Computed values

Formula, Space group, Functional, Absorption of a small sphere in water (400 to 700 nm) [μm²/μm³], Absorption of a small sphere in water (700 to 1350 nm) [μm²/μm³]
ZrCoIrGa, F-43m, r²SCAN, 7.9, 5.7
BiY4Te2Se, P2/m, r2SCAN+rVV10, 17, 15
In3Pd2Ba, Cmcm, r²SCAN, 21, 6.6
Cs2ScTe3, Cmcm, r2SCAN+rVV10, 9.0, 12
ZnPt6Ba2B, R-3m, r²SCAN, 16, 4.5
ZnPt3Y4, Imm2, r²SCAN, 22, 4.9
Al7ZnLa2, P4mm, r²SCAN, 11, 4.4
Ni2NbB2, Cmc2_1, r²SCAN, 14, 4.3
MnCrWTa, F-43m, r²SCAN, 8.0, 2.1
Sc2NiPt2Cu, Ibam, r²SCAN, 12, 4.4
Zn6RuY2, P-3m1, r²SCAN, 14, 4.7
PtFeV2, P4/mmm, r²SCAN, 11, 4.5